Task: estimate the r2SCAN+rVV10 result for SrCaPb in Pnma.
Answer: unit cell volume 421.6 Å³, number of atoms in the cell 12 and volume per atom 35.13 Å³

Task: estimate the MS-PBEl result for Y4Co4Ga in C2/m.
Answer: unit cell volume 341.3 Å³ and number of atoms in the cell 18